DFT results

Formula & Symmetry & Theory & Remark & Result \\
\hline
tetragonal Na$_{2}$Ti$_{2}$As$_{2}$O & I4/mmm & RPBE & - & cell volume V 264.5 Å³; number of atoms in the cell 14 \\
delafossite YCuO$_{2}$ & R-3m & LDA & - & unit cell volume (hexagonal axes, Z = 3) 176.1 Å³; volume per atom 14.68 Å³ \\
Ta4Ni3 & P6/mmm & SevenNet-l3i5 (machine-learned potential) & - & unit cell volume (Z = 1) 103.9 Å³ \\
tetragonal intermetallic Os$_{2}$AuAl$_{3}$ & P4/mmm & r²SCAN & - & volume of the conventional unit cell 85.14 Å³; number of formula units Z 1 \\
perovskite MnTiO$_{3}$ & - & r²SCAN & not the ground state & conventional cell volume 205.8 Å³; number of atoms in the cell 20 \\
monoclinic Na$_{2}$V$_{2}$O$_{5}$F$_{2}$ & C2/c & PBE+U & - & conventional cell volume 826.3 Å³; number of formula units Z 4 \\
Cs2SiAs2 & Ibam & r²SCANh & - & conventional cell volume (Z = 4) 719.8 Å³; volume per atom 35.99 Å³ \\
MoAs & P-6m2 & optB86b-vdW & - & unit cell volume 32.41 Å³; number of formula units Z 1; volume per atom 16.21 Å³ \\
tetragonal Sr$_{4}$Cu$_{4}$SbAs$_{3}$ & I4mm & PBEsol & - & cell volume V (24 atoms) 532.0 Å³ \\
orthorhombic Ag$_{2}$CuSnS$_{4}$ (silver copper tin sulfide) & Fmm2 & PET-OMat-S (machine-learned potential) & - & cell volume V 723.8 Å³; number of atoms in the cell 32; volume per atom 22.62 Å³ \\
trigonal F₆KLiPt & P312, #149 & PBEsol & - & unit cell volume 139.2 Å³; number of atoms in the cell 9; volume per atom 15.47 Å³ \\
monoclinic Cu$_{2}$ZnGeTe$_{2}$S$_{2}$ & C2 & r²SCAN & - & cell volume V 360.3 Å³; number of atoms in the cell 16; volume per atom 22.52 Å³ \\
hexagonal LiCl (lithium chloride) & P6$_{3}$mc & LDA & - & unit-cell volume 77.50 Å³; number of atoms in the cell 4 \\
CsBe4As3 & P4/mmm & r²SCAN & - & cell volume (Z = 1) 151.2 Å³; volume per atom 18.90 Å³ \\
hexagonal Y$_{6}$IrAs$_{2}$ (yttrium iridium arsenide) & P-62m & r²SCAN+rVV10 & - & unit cell volume 223.2 Å³; number of formula units Z 1 \\
monoclinic PbGe$_{9}$ (lead germanide) & Cm & PBEsol & - & volume of the unit cell 490.7 Å³; number of formula units Z 2; volume per atom 24.53 Å³ \\
orthorhombic CoGaGe$_{2}$ (cobalt gallium germanide) & Cmcm & r²SCAN & - & unit-cell volume (16 atoms) 237.9 Å³; volume per atom 14.87 Å³ \\
hexagonal intermetallic Th$_{5}$Pb$_{4}$ & P6$_{3}$/mcm & r²SCAN & - & volume of the unit cell (18 atoms) 556.4 Å³; volume per atom 30.91 Å³ \\
L21 Co$_{2}$FeIn & - & LDA & - & cell volume 196.6 Å³; number of formula units Z 4 \\
trigonal Ta$_{6}$CN$_{2}$ & P312 & r²SCAN & - & unit cell volume (9 atoms) 120.7 Å³; volume per atom 13.41 Å³ \\
monoclinic Sn$_{2}$SiGeO$_{8}$ & C2 & PBE+D3(BJ) & - & unit cell volume 371.3 Å³; number of atoms in the cell 24; volume per atom 15.47 Å³ \\
orthorhombic BaLa$_{3}$TeS$_{3}$ & Imma & SevenNet-l3i5 (machine-learned potential) & - & volume of the unit cell 941.5 Å³; number of atoms in the cell 32 \\
tetragonal SnAsO$_{4}$ & I-4m2 & r²SCAN & - & volume of the conventional unit cell (12 atoms) 154.1 Å³; volume per atom 12.84 Å³ \\
tetragonal Mn$_{5}$In$_{2}$Si (manganese indium silicide) & I4/mmm & r²SCAN & - & volume of the unit cell (Z = 2) 254.1 Å³ \\